| Formula | Space group | Theory | Result |
|---|---|---|---|
| B1 CaTe | - | r2SCAN meta-GGA | unit-cell volume 260.8 Å³; number of formula units Z 4 |
| Al2BN4Sc | P3m1, No. 156 | r²SCAN+SOC | unit-cell volume (8 atoms) 82.46 Å³ |
| TaNb2C3 | P-6m2 | DFT (PBE) | unit-cell volume 69.97 Å³; number of formula units Z 1 |
| cubic perovskite CsCaF3 | Pm-3m | r²SCAN0 | unit-cell volume 91.35 Å³; number of formula units Z 1 |
| AlNbO6Pb2 | Fm-3m, No. 225 | r²SCAN+rVV10+SOC | unit-cell volume (40 atoms) 478.8 Å³; volume per atom 11.97 Å³ |
| CdZrO3 | Pnma | r2SCAN meta-GGA | unit-cell volume (Z = 4) 254.0 Å³ |
| full-Heusler AlAu2Sc | - | r2SCAN meta-GGA | unit-cell volume (16 atoms) 280.9 Å³ |
| RuSi | P4/nmm, No. 129 | PET-OMAD-S (machine-learned potential) | unit-cell volume (4 atoms) 51.97 Å³; volume per atom 12.99 Å³ |
| C3H5N9 | P-1, No. 2 | PET-OMAD-S+D3(BJ) (machine-learned potential) | unit-cell volume (Z = 2) 322.9 Å³; volume per atom 9.498 Å³ |
| W4Se7Te | Pm | r²SCAN+D3(BJ) | unit-cell volume 254.2 Å³; number of formula units Z 1 |
| CuPd2V | P4/mmm, No. 123 | SevenNet-l3i5 (machine-learned potential) | unit-cell volume (Z = 1) 56.00 Å³ |
| Fe2S4Sr | I4/m, No. 87 | HSE03 | unit-cell volume 333.4 Å³; number of atoms in the cell 14 |
| AgCl8H2Mn | C2/m, No. 12 | r²SCAN+U+rVV10 | unit-cell volume (24 atoms) 518.2 Å³; volume per atom 21.59 Å³ |
| AcAsOSe2 | P2_1/m, No. 11 | r2SCAN meta-GGA | unit-cell volume 251.0 Å³; number of atoms in the cell 10 |
| Y4Al3N7 | R3m | DFT (PBEsol) | unit-cell volume (hexagonal axes, 42 atoms) 493.2 Å³ |
| AlMo4Ru3 | P4/mmm, No. 123 | DFT-LDA | unit-cell volume (Z = 1) 114.4 Å³; volume per atom 14.30 Å³ |
| B6Hf2Mg | R-3m, No. 166 | PET-OMAD-S (machine-learned potential) | unit-cell volume (hexagonal axes, 27 atoms) 261.0 Å³ |
| TeTi3 | Pm-3n, No. 223 | r2SCAN meta-GGA | unit-cell volume (Z = 2) 139.7 Å³ |
| BrCrLi6O5 | I-4m2, No. 119 | r²SCAN+U | unit-cell volume (Z = 2) 298.7 Å³ |
| FeMoTa4 | P4/mmm, No. 123 | r2SCAN meta-GGA | unit-cell volume 98.10 Å³; number of atoms in the cell 6 |
| InGa4P2As3 | Imm2 | PET-MAD-S 1.6 (machine-learned potential) | unit-cell volume 454.9 Å³; number of formula units Z 2; volume per atom 22.74 Å³ |
| CuHgZnScTe4 | I-4 | r2SCAN meta-GGA | unit-cell volume 497.8 Å³; number of atoms in the cell 16; volume per atom 31.11 Å³ |
| CsHPb | P2_1/m, No. 11 | PET-MAD-S 1.6 (machine-learned potential) | unit-cell volume 215.5 Å³; number of atoms in the cell 6 |
| TaCoNiB2 | I-4m2 | r2SCAN meta-GGA | unit-cell volume 95.10 Å³; number of atoms in the cell 10 |
| TaNbO5 | C2/m | DFT (PBEsol) | unit-cell volume 385.8 Å³; number of formula units Z 4; volume per atom 13.78 Å³ |
| half-Heusler MnPtSn | - | LAK | unit-cell volume (Z = 4) 252.0 Å³ |
| MgCu3S3Te | P3m1 | r2SCAN meta-GGA | unit-cell volume (16 atoms) 325.8 Å³; volume per atom 20.36 Å³ |
| rock-salt MgO | - | DFT (PBE) | unit-cell volume 76.56 Å³; number of atoms in the cell 8 |
| HfO8Ti2V | Pmmm, No. 47 | DFT (PBE) | unit-cell volume (Z = 1) 133.1 Å³ |
| Ge2Pd2SeTe | P2_1, No. 4 | PET-OMat-S (machine-learned potential) | unit-cell volume 245.3 Å³; number of formula units Z 2 |
| Ge2MoNb2Si4 | Cm, No. 8 | PET-OMAD-S (machine-learned potential) | unit-cell volume (18 atoms) 261.9 Å³ |
| ordered In0.5Ga0.5N | I-42d, No. 122 | MACE-MPA-0 (machine-learned potential) | unit-cell volume (16 atoms) 219.4 Å³ |